DFT results

1. Ta2LaSrO3N3 (P1, No. 1): r²SCAN nearest neighbours (Ta–N) 1.91 Å, nearest neighbours (Ta–O) 2.01 Å, nearest neighbours (La–O) 2.46 Å, nearest neighbours (La–N) 2.48 Å, nearest neighbours (Sr–O) 2.49 Å
2. Zn2Rh7La3 (R-3m, No. 166): r²SCAN nearest neighbours (Rh–Zn) 2.56 Å, nearest neighbours (Rh–Rh) 2.66 Å, nearest neighbours (La–Rh) 3.09 Å, nearest neighbours (La–Zn) 3.15 Å
3. Nb2La2O5S2 (I4/mmm, No. 139): r²SCAN nearest neighbours (Nb–O) 1.89 Å, nearest neighbours (La–O) 2.58 Å, nearest neighbours (Nb–S) 2.72 Å
4. La8Ge3PTe4 (R-3m, No. 166): r2SCAN+rVV10 nearest neighbours (La–P) 3.05 Å, nearest neighbours (La–Ge) 3.06 Å, nearest neighbours (La–Te) 3.29 Å
5. Pt2Ni3Y (P6/mmm, No. 191): r²SCAN nearest neighbours (Ni–Ni) 2.52 Å, nearest neighbours (Ni–Pt) 2.55 Å, nearest neighbours (Y–Pt) 2.91 Å
6. AuZrSb2 (Amm2, No. 38): r²SCAN nearest neighbours (Au–Sb) 2.78 Å, nearest neighbours (Zr–Au) 2.92 Å
7. MnFr2Te2 (Ibam, No. 72): r2SCAN+rVV10 nearest neighbours (Mn–Te) 2.75 Å, nearest neighbours (Fr–Te) 3.85 Å
8. AuTi3N2 (P63/mmc): r²SCAN nearest neighbours (Ti–N) 2.05 Å, nearest neighbours (Au–Ti) 2.84 Å
9. Pr2AlGe6 (C2/m): r²SCAN nearest neighbours (Ge–Ge) 2.48 Å, nearest neighbours (Al–Ge) 2.55 Å, nearest neighbours (Pr–Ge) 3.15 Å
10. MoTiN2 (P4/mmm, No. 123): r²SCAN nearest neighbours (Mo–N) 2.14 Å, nearest neighbours (Ti–N) 2.14 Å
11. AlPd2La6 (Immm, No. 71): r²SCAN nearest neighbours (La–Pd) 2.85 Å, nearest neighbours (Pd–Al) 3.06 Å, nearest neighbours (La–Al) 3.28 Å
12. KBeP (C2/m): r²SCAN nearest neighbours (Be–P) 2.11 Å, nearest neighbours (K–Be) 3.19 Å
13. CrAg3Se4 (P-43m, No. 215): r2SCAN+rVV10 nearest neighbours (Cr–Se) 2.38 Å, nearest neighbours (Ag–Se) 2.58 Å
14. Rb2ThSi3O9 (P63/m): r²SCAN nearest neighbours (Si–O) 1.61 Å, nearest neighbours (Th–O) 2.31 Å, nearest neighbours (Rb–O) 2.97 Å
15. In2S3 (C2/m): r2SCAN+rVV10 nearest neighbours (In–S) 2.38 Å
16. W3PbRb2O12 (R-3m, No. 166): r²SCAN nearest neighbours (W–O) 1.88 Å, nearest neighbours (Pb–O) 2.15 Å, nearest neighbours (Rb–O) 3.07 Å
17. GdYPt2Ga4 (Amm2): r²SCAN nearest neighbours (Ga–Ga) 2.60 Å, nearest neighbours (Pt–Ga) 2.63 Å, nearest neighbours (Gd–Pt) 2.93 Å, nearest neighbours (Y–Pt) 2.94 Å
18. C15H14InNOS (P-1): r2SCAN+rVV10 nearest neighbours (H–C) 1.08 Å, nearest neighbours (N–C) 1.31 Å, nearest neighbours (C–O) 1.32 Å, nearest neighbours (C–C) 1.38 Å, nearest neighbours (C–S) 1.72 Å, nearest neighbours (In–C) 2.15 Å
19. Hg7Ag2P8Br6 (C2/m, No. 12): r²SCAN nearest neighbours (P–P) 2.15 Å, nearest neighbours (Hg–P) 2.41 Å, nearest neighbours (Ag–P) 2.60 Å, nearest neighbours (Ag–Br) 2.93 Å
20. Nb5Mo4Pd (P4/mmm): r²SCAN nearest neighbours (Nb–Mo) 2.73 Å, nearest neighbours (Nb–Pd) 2.83 Å
21. Cs2InCmI6 (Fm-3m): r2SCAN+rVV10 nearest neighbours (Cm–I) 3.05 Å, nearest neighbours (In–I) 3.25 Å, nearest neighbours (Cs–I) 4.46 Å
22. InCsS2 (C2/c, No. 15): r2SCAN+rVV10 nearest neighbours (In–S) 2.46 Å, nearest neighbours (Cs–S) 3.50 Å
23. Sn3Ti2O10 (Cmm2, No. 35): r²SCAN nearest neighbours (Ti–O) 1.94 Å, nearest neighbours (Sn–O) 2.03 Å
24. Zn5Cu4Zr (P4/mmm, No. 123): r²SCAN nearest neighbours (Cu–Zn) 2.53 Å, nearest neighbours (Zr–Zn) 2.91 Å
25. NbFeN (P4/nmm, No. 129): r²SCAN nearest neighbours (Fe–N) 2.05 Å, nearest neighbours (Nb–N) 2.17 Å
26. RhCo4Hf5 (P4/mmm, No. 123): r²SCAN nearest neighbours (Hf–Co) 2.73 Å, nearest neighbours (Hf–Rh) 2.80 Å
27. RuInCa2O6 (C2/m, No. 12): r²SCAN nearest neighbours (Ru–O) 1.95 Å, nearest neighbours (In–O) 2.13 Å, nearest neighbours (Ca–O) 2.31 Å
28. Ti3V2O9 (C2/c): r2SCAN+U nearest neighbours (V–O) 1.88 Å, nearest neighbours (Ti–O) 1.90 Å
29. InMgCuF6 (P42nm, No. 102): r²SCAN nearest neighbours (Mg–F) 1.97 Å, nearest neighbours (In–F) 2.08 Å, nearest neighbours (Cu–F) 2.14 Å
30. Ce3ThPu2P6 (C2/m): r²SCAN nearest neighbours (Pu–P) 2.91 Å, nearest neighbours (Th–P) 2.92 Å, nearest neighbours (Ce–P) 2.95 Å
31. Y6CSe2 (P21/c, No. 14): r2SCAN+rVV10 nearest neighbours (Y–C) 2.45 Å, nearest neighbours (Y–Se) 2.84 Å
32. AuCo4Sc5 (P4/mmm, No. 123): r²SCAN nearest neighbours (Sc–Co) 2.69 Å, nearest neighbours (Sc–Au) 2.93 Å